{"formula": "FeNi9Ge2", "sg": "P4/mmm", "xc": "DFT-r2SCAN", "volume-normalised absorption cross-section of a small spherical particle in water over 400–700 nm [μm²/μm³]": 15, "volume-normalised absorption cross-section of a small spherical particle in water over 700–1350 nm [μm²/μm³]": 2.6}